Simulation summary

[SevenNet-0 (machine-learned potential)] Zn4Cu7Ni (space group P-1, No. 2), Fe substitutional on Cu (next to 7 Cu, 2 Ni and 3 Zn), sublattice concentration 1/14: substitution energy = 0.38 eV
[r2SCAN] Ga6NbTi (space group P4/mmm, No. 123), Pb substitutional on Ga (next to 8 Ga and 4 Nb), sublattice concentration 1/24: substitution energy = 2.34 eV